Simulation summary

Within HSE, an oxygen self-interstitial in glassy Si36.36O45.45N18.18 (mean over sites) (remark: this method failed its lab check in oxides; a learned potential made the glass; HSE06 spreads holes too much in silica) is found to have an ε(+1/0) − E_v of 0.56 eV, an E_c − ε(+1/0) of 4.90 eV, an ε(0/−1) − E_v of 2.87 eV, an E_c − ε(0/−1) of 2.59 eV, an ε(−1/−2) − E_v of 2.36 eV and an E_c − ε(−1/−2) of 3.10 eV.

Al2Np2O5 (space group P4/mmm) was studied in HSE, where its calculated minimum direct band gap equals 1.82 eV.

BiTiWO6 (space group C2) was studied in HSE, where its calculated energy band gap equals 0.86 eV.

Within HSE06 with spin–orbit coupling, holes in AgCuAl2Te4 (space group I-42m) is found to have a highest power factor normalised by the relaxation time at 300 K of 5.9 ×10¹⁰ W/(m K² s), a highest power factor normalised by the relaxation time at 600 K of 24 ×10¹⁰ W/(m K² s) and a highest power factor normalised by the relaxation time at 900 K of 48 ×10¹⁰ W/(m K² s).

Within r2SCAN+rVV10, Ba3Sb (space group P21/m) is found to have a shortest Ba–Sb bond length of 3.46 Å.

Within r2SCAN+rVV10, BaSe3 (space group Pc) is found to have an upper limit of the phonon spectrum of 260 1/cm and a highest longitudinal-optic mode frequency at the Brillouin zone centre of 260 1/cm.

Within r2SCAN+rVV10, monolayer PtTe2 on Sb(0001) is found to have a work of separation without relaxation of 0.310 J m-2, a vertical separation d_z at the interface of 3.18 Å, a contact work function of 4.36 eV and a vacuum level with the sheet relative to that without it of -0.0496 eV.

Within PET-OMAD-S (machine-learned potential), a neutral carbon-on-silicon antisite (site 2 of 3) in Hf2WSi3C6 (space group P3m1) (36-atom cell, from the pure elements) is found to have a defect formation energy of 4.36 eV.

A (11-20) slab of ordered Mg0.2Hg0.8S (space group P3m1) (terminated by MgHg4S5 over MgHg4S5, from the bulk band edges) was studied in r2SCAN+rVV10, where its surface ionization energy equals 5.41 eV.

Tl2PbZrS4 (space group C2/c) was studied in r2SCAN+rVV10, where its DOS effective mass m_d* of the conduction band equals 0.35 m0, its N_c at 300 K equals 5.2e+18 cm^-3, its E_CB2 − E_CB1 equals 0.49 eV, its valence-band hole effective mass equals 0.39 m0, its m_dh* equals 0.41 m0 and its VB effective density of states at 300 K equals 6.7e+18 cm^-3.

CuAlGeS4 (space group I-4) was studied in r²SCAN, where its m_e* (∥ ab) equals 0.95 m0 and its electron m* (∥ c) equals 0.83 m0.

Within SOGGA, Mg8TiSi3S16 (space group Pm) (remark: doubtful: it includes the strain energy of another functional's geometry) is found to have a formation energy of -1.17 eV atom⁻¹.

La8SnBi3Te4 (space group R-3m) was studied in r2SCAN+rVV10, where its average imaginary part of the interband relative permittivity (800–2500 nm) equals 2.2.

Within r²SCAN, Sr3MgGeN4 (space group Pnna) is found to have a ρ of 4.68 g/cm³, a decomposition energy (negative if stable) of -23 meV/atom and a cohesive energy of 4.20 eV atom⁻¹.

Within r²SCAN, a (1 1 3) slab of Sc2NiAl8 (space group P4/mmm) (terminated by 2 Al over ScAl) is found to have a work function φ of 4.44 eV.

Within rev-vdW-DF2, an indium atom occupying a copper lattice site (site 2 of 2) in enargite Cu3AsS4 (1 in 12) is found to have a D(E) averaged from about 0.4 eV below to about 0.4 eV above E_F of 0.381 states/eV per atom.

Within r2SCAN+rVV10, ammonium heptafluoroprotactinate (space group P21/c) is found to have a number of electrons in occupied 5f states per Pa atom of 1.2, a protactinium 5f band centre (filled states only, valence band top at zero) of -1.66 eV, a number of electrons in occupied 2p states per F atom of 5.5 and a fluorine 2p band centre (filled states only, valence band top at zero) of -1.36 eV.

silicon diselenide (space group I4/mcm) was studied in r2SCAN with spin–orbit coupling, where its spin splitting of the valence band equals 0.00 meV, its VB spin-splitting coefficient α equals 0.00 eV Å, its magnitude of the conduction-band spin splitting equals 0.00 meV and its spin-splitting coefficient α_CB equals 0.00 eV Å.

Ti2Mn2Ir2ZnAl (space group P-4m2) was studied in r²SCAN, where its elastic constant C11 equals 307 GPa, its elastic constant C12 equals 50.1 GPa, its elastic constant C13 equals 138 GPa, its elastic constant C33 equals 222 GPa, its elastic constant C44 equals 108 GPa and its elastic constant C66 equals 12.5 GPa.

half-Heusler TmNiSb was studied in r²SCAN, where its incompressibility equals 104 GPa.

A vacant scandium site in Sc2CF2 (space group P-3m1) was studied in r2SCAN+rVV10 with HSE06 band edges, where its zero-phonon transition energy for electron capture by the q = -1 defect equals 1.01 eV, its Franck–Condon relaxation energy on electron trapping by the -1 charge state equals 0.53 eV, its average vibrational quantum for electron capture by a centre of charge -1 equals 54 meV, its lower-bound Huang-Rhys factor for capture of an electron by the defect with charge -1 equals 9.8, its classical electron capture barrier ΔE_b (initial charge -1) equals 0.11 eV and its emission peak energy for radiative electron capture in charge state -1 equals 0.48 eV.

Within r2SCAN+rVV10, C12H12CdN4O5S (space group P-1) is found to have a hull distance of 203 meV/atom, a cohesive energy of 4.89 eV atom⁻¹ and a ρ of 1.94 g/cm³.

Within r²SCAN, LaCdTl (space group P63/mmc) is found to have a resistivity × MFP, worst axis of 28.5 ×10⁻¹⁶ Ω m² and a transport spin polarization of -20 %.

Within r2SCAN with spin–orbit coupling, holes in Ag2GeO3 (space group Cmc21) (remark: The undoped crystal's own electrons and holes change the coefficient by 10 μV/K or more up to 10¹⁸ per cm³ at 300 K, up to 10²⁰ at 600 K and up to 10²⁰ at 900 K, and the second set's often at heavier doping and lower temperature too. Those values, of which some even have their sign reversed, hang on the gap, and on giving electrons and holes the same relaxation time. r2SCAN usually makes a gap too narrow. HSE06 gives these bands a gap of 1.18 eV) is found to have a highest power factor normalised by the relaxation time at 300 K of 9.4 ×10¹⁰ W/(m K² s), a highest power factor normalised by the relaxation time at 600 K of 25 ×10¹⁰ W/(m K² s) and a highest power factor normalised by the relaxation time at 900 K of 31 ×10¹⁰ W/(m K² s).

Rb3Fe2S4 (space group Pnma) (at 300 K) was studied in r2SCAN+rVV10, where its phonon thermal conductivity in the a direction inside one 100 nm grain equals 0.63 W m⁻¹ K⁻¹, its b-axis κ_ph within one 100 nm crystallite equals 0.84 W m⁻¹ K⁻¹ and its lattice contribution to the thermal conductivity along c within one grain of size 100 nm equals 0.61 W m⁻¹ K⁻¹.

Within revTPSS, Sr3HfTiO7 (space group I4mm) is found to have a calculated energy band gap of 1.97 eV.

A fluorine atom occupying a sulfur lattice site in MgZnSeS (space group P3m1) was studied in r2SCAN with HSE06 band edges, where its ε(+1/−1) − E_v equals 2.51 eV and its E_c − ε(+1/−1) equals 0.35 eV.

Within r²SCAN, CuMg(SeO4)2 (space group P21/c) is found to have a K/G of 1.58, a longitudinal speed of sound of 5.15 km/s, a shear sound velocity of 3.02 km/s, an average sound speed v_avg of 3.35 km/s, a Debye temperature of 428 K and a κ_min of 1.2 W m⁻¹ K⁻¹.

Within RPBE, B3 magnesium sulfide is found to have a formation energy of -1.39 eV atom⁻¹. As measured, MgS (Fm-3m) has a formation enthalpy of -84.39 kcal/mol (298 K).

Cu4PtO5 (space group Cccm) was studied in r2SCAN+U+rVV10, where its formation energy equals -0.78 eV atom⁻¹.

Within r2SCAN+rVV10, PdAl2Cl8 (space group P21/c) is found to have a DOS effective mass m_d* of the conduction band of 17 m0, a N_c at 300 K of 1.7e+21 cm^-3, an E_CB2 − E_CB1 of 0.00 eV, a valence-band hole effective mass of 11 m0, a m_dh* of 11 m0 and a VB effective density of states at 300 K of 9.8e+20 cm^-3.

Within r²SCAN, Sc3CSeF (space group P21/m) is found to have a free-carrier plasma energy without interband screening of 2.53 eV, a smallest eigenvalue of the unscreened plasma frequency tensor of 1.38 eV, a ħω of the lowest plasmon of 16.12 eV, a solar energy absorption of an opaque layer of 67 %, a T_vis of a 10 nm film of 53 % and a hyperbolic window width of 0.18 eV.